1. La2Mg3Rh2 (C2/m): r²SCAN CIE L* 79, a* coordinate in CIELAB color space 0.00, CIELAB yellow-blue coordinate b* 2, C* (CIELAB color) 2
2. La₃Au₂Sn₄ (#12): r²SCAN formation energy -0.9 eV/atom
3. Cd₂Zn₂S₃Se (#25): PET-OMat-S (machine-learned potential) softest optical mode frequency at q = 0 (negative if unstable) 46.35 cm⁻¹
4. cubic cadmium telluride (110)/scheelite-type CaZnF₄(101): r2SCAN+rVV10 work of separation 0.36 J/m², shortest nearest-neighbour distance across the interface 2.26 angstrom, dipole-induced potential shift at the interface 0.19 eV
5. Ba2Zr7O16 (R-3): r²SCAN density ρ 5.89 g/cm^3, formation energy ΔEcp relative to the most competing phases 34 meV/atom, cohesive energy (E_coh) 7.22 eV/atom
6. SrLaAgSi₃ (#69): r²SCAN ⟨q_Bader⟩(Sr) 1.37 e, ⟨q_Bader⟩(La) 1.51 e, ⟨q_Bader⟩(Ag) -0.79 e, ⟨q_Bader⟩(Si) -0.70 e
7. Y2Sc4Si3O2 (I4/mmm): r²SCAN yttrium 4d occupation number per atom 1.9, occupied Y 4d band center relative to the Fermi level -2.60 eV, scandium 3d occupation number per atom 1.7, occupied Sc 3d band center relative to the Fermi level -2.97 eV, silicon 3p occupation number per atom 3.4, occupied Si 3p band center relative to the Fermi level -2.31 eV
8. BaNiO₂ (#152): r²SCAN Debye characteristic temperature from elastic data 320.8 K